Q: What does r2SCAN with hybrid band edges give for amorphous Ti₀.₉Y₀.₁O₁.₉₅ in contact with Si (remark: a learned potential made the glass; this method failed its lab check)?
A: The valence band discontinuity (hole barrier) is 3.373 eV.

Q: What does r2SCAN+rVV10 with HSE06 band edges give for Pt₂Si(100) deposited on BiCuS₂(001) (remark: this method failed a lab check: a barrier's change between two metals on one substrate)?
A: The p-SBH is 0.96 eV.

Q: What does r2SCAN with hybrid band edges give for amorphous Tb₀.₉B₀.₁O₁.₅ in contact with 4H-SiC (remark: a learned potential made the glass; 4f levels left out)?
A: The valence band discontinuity (hole barrier) is 2.704 eV.

Task: estimate the r2SCAN with hybrid band edges result for amorphous Sr0.6Ca0.4O1 on GaN (remark: a learned potential made the glass).
Answer: valence band discontinuity (hole barrier) 0.027 eV